Computed values

LaRhAs (I41md), (112) surface by the study of adsorption in HSE06 (starting from r2SCAN's structures) → adsorption energy E_ads of H at the HSE06 level -0.62 eV, E_ads of CO (HSE06) -1.704 eV, difference in adsorption energy (H minus CO) at the HSE06 level 1.08 eV
(110) orthorhombic Pm-Au compound Pm3Au5 surface (Cmcm, No. 63) by the study of adsorption in HSE06 (starting from r2SCAN's structures) → adsorption energy E_ads of H at the HSE06 level -0.237 eV, E_ads of CO (HSE06) -0.41 eV, difference in adsorption energy (H minus CO) at the HSE06 level 0.17 eV
LaCu6 (P21/c), (110) surface by the study of adsorption in HSE06 (starting from r2SCAN's structures) → adsorption energy E_ads of H at the HSE06 level -0.591 eV
PtCu6 (R-3), (0001) surface by the study of adsorption in HSE06 (starting from r2SCAN's structures) → adsorption energy E_ads of H at the HSE06 level -0.445 eV, E_ads of CO (HSE06) -1.53 eV, difference in adsorption energy (H minus CO) at the HSE06 level 1.09 eV
(10-12) trigonal samarium hafnium nitride SmHf2N3 surface (P-3m1, No. 164) by the study of adsorption in HSE06 (starting from r2SCAN's structures) → adsorption energy E_ads of H at the HSE06 level -0.63 eV, adsorption energy E_ads of N at the HSE06 level 0.39 eV, HSE06 adsorption energy of H relative to that of N -1.02 eV
(0001) hexagonal Bi2Si3O9 surface (P63/m, No. 176) by the study of adsorption in HSE06 (starting from r2SCAN's structures) → adsorption energy E_ads of H at the HSE06 level 0.55 eV